Calculated properties

According to r2SCAN meta-GGA, Co2Al (space group #65) (remark: metallic, and in good metals electrons carry most of the heat) has a Pugh's ductility index (B/G) of 1.67, a longitudinal wave velocity of 6.90 km s⁻¹, a transverse elastic wave velocity vt of 3.98 km s⁻¹, an average speed of sound of 4.42 km s⁻¹, a ΘD of 585 K and a κph,min of 1.6 W m⁻¹ K⁻¹.

According to GGA-PBEsol, IrCo4Ni2 (space group #160) has an E_form of 0.07 eV atom⁻¹.

According to r2SCAN meta-GGA, LuAuOS (space group #67) (remark: doubtful) has a directionally averaged hole effective mass (harmonic mean) of 0.293 m_e.

According to r2SCAN meta-GGA, Y2TiIr4Si3 (space group #115) has an avg. Im ε_inter for λ from 800 to 2500 nm of 26.

According to r2SCAN with HSE06 band edges, a zinc vacancy in barium zinc niobium oxide (Ba3ZnNb2O9) (space group #164) (under the most favorable growth conditions for the defect) has a midgap formation energy of 1.21 eV.

According to r2SCAN meta-GGA, NbAu4Zn (space group P4/mmm) has a λ at the reflectance dip of 470 nm and a dip reflectance of 52 %.

At the r2SCAN+rVV10 shifted to the HSE06 gap level, C24H22K2O12P4 (space group P-1) shows a static refractive index n(0) of 1.80, an electronic part of the relative permittivity (εel) of 3.24, a 589 nm refractive index of 1.86, a Δn (long-wavelength limit) of 0.364, a birefringence at a wavelength of 589 nm of 0.461 and an Abbe coefficient of 15.

According to r2SCAN+SOC, a gold substitutional on platinum in Pt3Al (space group #221) (substitution level 1/24) has an electronic density of states near the Fermi level (within about 0.4 eV) of 0.544 states/eV per atom.

According to HSE06 hybrid DFT, Cu2MnSiSe4 (space group #121) ((001)-plane biaxial strain: +0.8%) has a maximum site-projected spin moment of 4.573 μ_B, a strain energy Es of 0.713 meV/atom and a mean in-plane stress σ∥ (positive = tensile) of 0.623 GPa.

At the r2SCAN+rVV10 level, Sr2Nb5O9 (001) (P4/mmm) on a NiSi2 (110) (Fm-3m) substrate shows a work of separation of 1.28 J m⁻², a smallest cross-interface atomic separation of 3.04 angstrom and a work function difference (Sr2Nb5O9 minus NiSi2) of -3.12 eV.

According to TM, Sr4Ir4Ga2SiGe (space group #107) (uniaxially strained by +2.4% along [100], zero transverse strain) has an electronic density of states near the Fermi level (within about 0.4 eV) of 0.495 states/eV per atom.

According to HSE06 hybrid DFT, LiSnF3 (space group #14) has a computed energy gap of 3.97 eV.

At the rev-vdW-DF2 level, MgAcGeI (space group #12) shows an average volume per atom of 33.4 Å^3/atom.

According to DD-RSH-CAM, a zinc-on-nitrogen antisite in wurtsalt ZnZrN2 (space group #156) (Wyckoff 1c, x = 2/3, y = 1/3, z = 0.19) has a charge-state transition level (+3/+2) referenced to the VBM of 2.71 eV, a charge-state transition level (+3/+2) under the CBM of 0.68 eV, a charge-state transition level (-1/-2) referenced to the VBM of 2.89 eV, a charge-state transition level (-1/-2) under the CBM of 0.50 eV, a charge-state transition level (-2/-3) referenced to the VBM of 3.16 eV and a charge-state transition level (-2/-3) under the CBM of 0.23 eV.

According to r2SCAN+rVV10, Ni2PtBi6 (space group P-31m) has an absolute value of eQV_zz/h at the bismuth nucleus of 307 MHz and a frequency of the uppermost Bi NQR line of 50.6 MHz.

According to r2SCAN meta-GGA, Ag2HfF6 (space group #189) (remark: signs depend on the cell's orientation) has an electronic contribution to the Pockels coefficient r11 of 0.62 pm/V.

At the r2SCAN meta-GGA level, Nb2Mn3Sn (space group #166) shows an electronic density of states near the Fermi level (within about 0.2 eV) of 0.727 states/eV per atom, a degree of spin polarisation around EF of -5.01 % and a maximum site-projected spin moment of 2.631 μ_B.

According to r2SCAN meta-GGA, LiYMgCl6 (space group #163) has an in-plane (ab) hole effective mass of 8.3 m_e and an effective mass of holes in the c direction of 0.86 m_e.

According to HSE06 hybrid DFT, BaMgAsBr (space group P4/nmm) (-2% biaxial strain in the (110) plane) has a computed energy gap of 1.75 eV.

At the r2SCAN+rVV10 level, RhPdBi6 (space group #12) shows an average Bader volume of Rh of 20.8 Å³, an average Bader volume of Pd of 21.1 Å³ and an average Bader volume of Bi of 31.2 Å³.

At the r2SCAN meta-GGA level, Sr2NiPtZn6 (space group #225) shows an average volume per atom of 21.0 Å^3/atom.

At the HSE06 hybrid DFT level, a titanium vacancy in double perovskite lanthanum zinc titanate shows a charge-state transition level (0/-2) referenced to the VBM of 1.31 eV, a charge-state transition level (0/-2) under the CBM of 3.38 eV, a charge-state transition level (-2/-4) referenced to the VBM of 1.40 eV and a charge-state transition level (-2/-4) under the CBM of 3.29 eV.

According to r2SCAN+rVV10, K3FeS3 (space group #14) has a bulk modulus of 23 GPa.

According to r2SCAN meta-GGA, Ag5BiSe4 (space group #71) has a bulk modulus of 58 GPa.

According to r2SCAN meta-GGA, MgGePAs (space group #24) (at the lattice parameters of MgSnPAs) (remark: without LO-TO splitting) has a highest-frequency Γ mode without LO–TO splitting of 306 1/cm.

According to HSE06 + spin-orbit coupling, Zn2Ge2As3P (space group #5) has a Seebeck coefficient S (undoped, DOS scattering, 900 K) of -546 μV K⁻¹.

At the r2SCAN meta-GGA level, Cd3SeS2 (space group #43) (remark: signs depend on the cell's orientation) shows a NLO coefficient d32 of 19.6 pm/V, a NLO coefficient d31 of -19.5 pm/V and a NLO coefficient d33 of -0.01 pm/V.

According to r2SCAN+rVV10, MnGeO4 (space group #62) has a highest magnetic moment on any atom of 2.50 μ_B, a net magnetization of 0.00 T and a FM stabilisation energy against the most favourable competing order of -1 meV per magnetic atom.

According to HSE06 hybrid DFT, HfAl5 (space group #65) (+2% [001] uniaxial strain) has a lowest optical-branch frequency at the BZ center (negative for an imaginary mode) of 154.9 1/cm.

At the r2SCAN+rVV10 level, PbI2 (0001) (P63mc) on a BaTiO3 (210) (P4mm) substrate shows a work of separation of 0.331 J m⁻², a smallest cross-interface atomic separation of 2.89 angstrom and an interface dipole potential step ΔV of 0.323 eV.

At the r2SCAN with HSE06 band edges level, Ni on Cu's site in CuBO2 (space group I-42d) shows a number of unpaired electrons in the +1 charge state of 2 and a number of unpaired electrons in the 0 charge state of 1.

At the PBEsol against the same mixture relaxed again level, TiCu2 (space group #63) (compare: mixture) shows a PBEsol energy relative to the mixture of competing phases of 0.0 meV/atom.